Calculated properties

crystal	symmetry	method	result
Na2Cd2F4BrCl	I4mm	DFT (r2SCAN)	unit cell volume 397.0 Å³; number of atoms in the cell 20
CsTlTcFCl$_5$	No. 44	DFT (PBEsol)	unit cell volume 465.9 Å³; number of atoms in the cell 18
caesium telluride	No. 194	DFT (PBEsol)	unit cell volume 276.9 Å³; number of formula units Z 2
CsHgZnSe$_2$	No. 67	DFT (r2SCAN)	unit cell volume 655.1 Å³; number of formula units Z 4